Simulation summary

optB86b-vdW gives AlTi4N3 [P63/mmc] a volume of the conventional unit cell of 179.4 Å³, a number of atoms in the cell of 16 and a volume per atom of 11.21 Å³. r2SCAN+D3(BJ) predicts that cubic InAlP2 [F-43m] has a volume of the conventional unit cell of 1455 Å³ and a number of formula units Z of 16. r2SCAN+rVV10 gives rhombohedral K5H2 [R-3m] a unit-cell volume (hexagonal axes, Z = 3) of 872.3 Å³. AM05 gives trigonal V4Mo3Ru2 [P-3m1] a unit-cell volume (9 atoms) of 124.0 Å³ and a volume per atom of 13.78 Å³. MACE-MPA-0+D3(BJ) (machine-learned potential) gives Cs3ZnCl5 [I4/mcm] a unit cell volume of 1245 Å³ and a number of formula units Z of 4. PET-OMAD-S (machine-learned potential) predicts that AlBP2 [R3m] has a unit cell volume (hexagonal axes, 12 atoms) of 189.3 Å³. DFT-PBEsol predicts that monoclinic Li2CdGeS3Se [Cm] has a cell volume V (16 atoms) of 344.0 Å³ and a volume per atom of 21.50 Å³. DFT-r2SCAN gives Mg2NCl [R-3m] a unit cell volume (hexagonal axes, 12 atoms) of 167.4 Å³. DFT-r2SCAN gives orthorhombic Pb2TiSnO6 [Pmm2] a unit cell volume (10 atoms) of 132.4 Å³. r2SCAN+D3(BJ) gives trigonal Sr2TeI2 [P-3m1] a volume of the conventional unit cell (5 atoms) of 210.9 Å³ and a volume per atom of 42.18 Å³. DFT-PBEsol predicts that rhombohedral SrGeS2O8 [R-3m] has a cell volume (hexagonal axes) of 441.5 Å³, a number of formula units Z of 3 and a volume per atom of 12.26 Å³. optB86b-vdW predicts that rhombohedral LaCuO2 [R-3m] has a cell volume (hexagonal axes) of 432.5 Å³ and a number of formula units Z of 6.